Simulation summary

r2SCAN meta-GGA gives O at an interstitial site in tetragonal YSi2 an O binding energy (one added atom) of 3.33 eV, a change in cell volume induced by one extra oxygen atom of 8.4 Å3 and a ΔM_tot of the cell on adding one O atom of 0.00 Bohr magnetons.